We ran DFT-PBEsol on orthorhombic SrCuMnSe3 in Cmcm and found that its magnetic moment is 4.01 μB per formula unit. When L12 Fe3Al in Pm-3m is calculated with DFT (r2SCAN), the total magnetic moment is 7.21 μB/formula unit. We ran TASK on trigonal Sn2NiF6 in P-3 (remark: other calculations of this phase find no net moment) and found that its magnetic moment is 2.00 μB/formula unit. When orthorhombic HfMoO4 in Cmmm is calculated with DFT-PBEsol, the total magnetic moment is 2.00 μB/formula unit. When monoclinic LiCo2F6 in C2 is calculated with r2SCAN+U (remark: the magnetic order is undecided), the net moment per formula unit is 0.00 μB. We ran DFT (r2SCAN) on orthorhombic Y3O4 in Cmcm and found that its net moment per formula unit is 0.00 μB. When LiFePO4 in Pnma is calculated with BEEF-vdW (remark: in its own antiferromagnetic order), the magnetic moment is 0.00 μB per formula unit. When monoclinic Mn4FeNi5 in P2/m is calculated with DFT-PBEsol (remark: another spin order may be lower), the magnetic moment per formula unit is 5.17 μB.